Calculated properties

compound	symmetry	system	method	result
SrAu₂In	P6₃/mmc, No. 194	(101̄0)-oriented surface, film 4.1 angstroms in thickness	MACE-MPA-0 (machine-learned potential)	surface energy γ 0.74 J/m²
RbNa2SbF6	R3	-	DFT-r2SCAN	principal EFG component Vzz at the Rb site 2.10 ×10²¹ V/m²; asymmetry parameter η of the Rb EFG tensor 0.00; size of the Rb NMR quadrupolar coupling CQ 6.79 MHz; highest ν_NQR(Rb) 3.40 MHz; principal EFG component Vzz at the Sb site -24.0 ×10²¹ V/m²; asymmetry parameter η of the Sb EFG tensor 0.00
Sc5MgZn6	Immm	-	DFT-r2SCAN	bulk modulus B 78 GPa
BaSr2Ca9	P4/mmm	-	DFT-r2SCAN	mean atomic volume 47.1 Å3/atom